Task: estimate the PET-OMat-S (machine-learned potential) result for MnFe4 (space group I4/mmm).
Answer: unit cell volume 110.8 Å³ and number of atoms in the cell 10

Q: What does MACE-MPA-0 (machine-learned potential) give for BaPbSn2O6 (space group P4/mmm)?
A: The unit cell volume (10 atoms) is 143.3 Å³.

Task: estimate the DFT (r2SCAN) result for CeCuPb (space group P63mc).
Answer: unit cell volume 146.8 Å³, number of formula units Z 2 and volume per atom 24.46 Å³

Q: What does HISS give for stannite Cu2HgSnSe4 (space group I-42m)?
A: The unit cell volume (16 atoms) is 392.7 Å³.

Q: What does hybrid DFT (HSE06) give for CaF2 (space group Fm-3m)?
A: The unit cell volume is 163.5 Å³ and the number of formula units Z is 4.

Q: What does HSE06+D3 give for C14H24Ge2 (space group C2/m)?
A: The unit cell volume (80 atoms) is 801.9 Å³ and the volume per atom is 10.02 Å³.

Task: estimate the DFT-PBEsol result for ordered Y6Si0.5Ge0.5Te3Se2 (space group C2/m).
Answer: unit cell volume 1240 Å³ and number of atoms in the cell 48

Q: What does rev-vdW-DF2 give for LaCu2InO4 (space group P-3m1)?
A: The unit cell volume (Z = 1) is 129.9 Å³.

Task: estimate the DFT-PBE result for InAlZnSe4 (space group I-4).
Answer: unit cell volume (14 atoms) 370.3 Å³ and volume per atom 26.45 Å³

Q: What does DFT (r2SCAN) give for Ir3Nb2Mg (space group P4/mmm)?
A: The unit cell volume is 93.85 Å³ and the number of atoms in the cell is 6.

Task: estimate the DFT (r2SCAN) result for ZnCd2Ni2Ca (space group P6/mmm).
Answer: unit cell volume (Z = 3) 319.3 Å³ and volume per atom 17.74 Å³

Q: What does DFT-PBEsol give for SnCu2Ni (space group Amm2)?
A: The unit cell volume (16 atoms) is 212.3 Å³ and the volume per atom is 13.27 Å³.

Q: What does PET-OMat-S (machine-learned potential) give for V2SrO6 (space group C2/m)?
A: The unit cell volume (Z = 2) is 310.3 Å³.

Q: What does MS2 give for Ta2WMo (space group Fm-3m)?
A: The unit cell volume is 262.7 Å³, the number of atoms in the cell is 16 and the volume per atom is 16.42 Å³.

Q: What does r2SCAN+rVV10 give for RhPd5Te12 (space group C2/m)?
A: The unit cell volume is 918.4 Å³ and the number of formula units Z is 2.

Q: What does PET-OMAD-S (machine-learned potential) give for ScPS2 (space group C2/c)?
A: The unit cell volume (16 atoms) is 304.1 Å³.

Task: estimate the HSE12s result for Au7Co (space group I4/mmm).
Answer: unit cell volume (Z = 2) 274.6 Å³

Task: estimate the r2SCANh result for InMg6NaO8 (space group Fm-3m).
Answer: unit cell volume 638.7 Å³ and number of atoms in the cell 64

Q: What does DFT-PBE give for TiBaO2S (space group Pm)?
A: The unit cell volume is 93.07 Å³, the number of atoms in the cell is 5 and the volume per atom is 18.61 Å³.

Q: What does r2SCAN+D3(BJ) give for ordered Cd0.8Hg0.2O (space group C2/m)?
A: The unit cell volume is 262.7 Å³ and the number of atoms in the cell is 20.

Task: estimate the DFT (r2SCAN) result for ScSi (space group Pmmn).
Answer: unit cell volume 453.6 Å³ and number of atoms in the cell 24

Task: estimate the DFT (r2SCAN) result for PtNiTi2 (space group Pmmn).
Answer: unit cell volume (Z = 2) 115.4 Å³

Task: estimate the DFT (r2SCAN) result for InSn2 (space group I4/mmm).
Answer: unit cell volume (Z = 2) 162.3 Å³

Task: estimate the DFT (r2SCAN) result for PtGe3SSe3 (space group Cm) (remark: doubtful: it relaxed to a cell whose proportions differ from the given one's by over 8%).
Answer: unit cell volume 396.8 Å³ and number of formula units Z 2

Task: estimate the DFT (r2SCAN) result for Hg2Zn2Se2TeS (space group P3m1).
Answer: unit cell volume 212.2 Å³ and number of formula units Z 1

Q: What does hybrid DFT (HSE06) give for TiCaO3 (space group R-3)?
A: The unit cell volume (hexagonal axes, Z = 6) is 361.7 Å³.

Q: What does RPBE give for ZrO2 (space group Pca21)?
A: The unit cell volume (12 atoms) is 142.8 Å³.

Q: What does PET-OMAD-S (machine-learned potential) give for ordered Ga0.6Al0.4As0.8Sb0.2 (space group Imm2)?
A: The unit cell volume is 478.4 Å³, the number of atoms in the cell is 20 and the volume per atom is 23.92 Å³.

Q: What does DFT-PBEsol give for ε-Ti2N (space group P42/mnm)?
A: The unit cell volume is 72.26 Å³ and the number of formula units Z is 2.

Q: What does DFT (r2SCAN) give for ScCuNF (space group P3m1)?
A: The unit cell volume is 58.89 Å³, the number of formula units Z is 1 and the volume per atom is 14.72 Å³.

Task: estimate the hybrid DFT (HSE06) result for TlInS (space group P3m1).
Answer: unit cell volume 87.03 Å³ and number of atoms in the cell 3

Task: estimate the DFT (r2SCAN) result for Ni3Sn-type Ni3Zr.
Answer: unit cell volume (8 atoms) 102.5 Å³